First-principles data

When MnFeGe (P-62m) is calculated with r²SCAN, the theoretical density is 7.74 g/cm3.
We ran r²SCAN on MgHgSn$_{2}$As$_{3}$P (P1, No. 1) and found that its maximum first-shell Mg–neighbour separation r$_{max}$ is 2.621 Å.
When Pb5O4(SO4) (P21/c) is calculated with r2SCAN + SOC, the spin-orbit-induced spin splitting in the valence band is 0.00 meV, the k-linear spin-splitting coefficient of the valence band is 0.00 eV Å, the conduction-band spin splitting Δ$_{c}$ is 0.00 meV and the conduction-band spin-splitting constant α is 0.00 eV Å.
When Zr$_{5}$SiSb$_{2}$ (I4/mcm, No. 140) is calculated with r²SCAN, the bare Drude plasma energy is 2.94 eV, the lowest bare plasma energy over all polarisations is 2.31 eV, the lowest plasmon frequency is 17.50 eV, the percentage of solar radiation absorbed by an opaque slab is 46 %, the visible light transmittance of a 10 nm film is 32 % and the hyperbolic bandwidth is 0.00 eV.
We ran vdW-DF3-opt1 on La$_{4}$Y$_{2}$C$_{3}$Se$_{3}$ (C2/m, No. 12) and found that its heat of formation is -1.12 eV per atom.
We ran HSE06+D3(BJ) on Sn$_{3}$GeS$_{2}$Se$_{6}$ (P3m1, No. 156) (-1.6% biaxial strain parallel to (0001)) and found that its volume is 22.6 Å³/atom.
We ran r2SCAN+rVV10 on rubidium sodium indium arsenide (Rb$_{2}$NaInAs$_{2}$) (Ibam, No. 72) and found that its electron effective mass m* is 0.16 m_0.
We ran r²SCAN on La$_{2}$Pd$_{9}$In intermetallic (Cmmm, No. 65) and found that its Fermi-level density of states is 0.45 per eV per atom.